Computed values

Formula, Space group, Case, Method, Result
CsAgCdSe2, I-4m2, on the lattice of CsAgCdTe2, evGW0@r2SCAN, calculated smallest direct gap 1.828 eV; median energy of the optical transitions 6.119 eV
monoclinic intermetallic MnFe, C2/m, -, r²SCAN, volume 13.1 Å³/atom
orthorhombic intermetallic Ti3CrCo2, Cmmm, -, r2SCAN with spin–orbit coupling, spin magnetisation 0.31 T
cubic barium iridium nickel oxide (Ba2IrNiO6), Fm-3m, +3% equibiaxial strain in (001), PET-OMat-S (machine-learned potential), lowest optical phonon at the zone centre (negative if imaginary) 54.20 cm⁻¹
orthorhombic Si2(CN2)N2, Aea2, "Ru on the C site (RuC), assuming phase equilibrium with the bulk decomposition products", r2SCAN with HSE06 band edges, formation energy with Fermi level in mid gap 4.93 eV
rhombohedral intermetallic Y2Ni2Zn15, R-3m, -, r²SCAN, absorption of a small sphere in water (400 to 700 nm) 16 μm²/μm³; absorption of a small sphere in water (700 to 1350 nm) 4.4 μm²/μm³
half-Heusler TiCoAs, -, P = 8 GPa, HSE06, calculated smallest direct gap 2.825 eV
monoclinic ordered CdBr0.5Cl1.5, Pm, -, r2SCAN+rVV10, calculated band gap 3.69 eV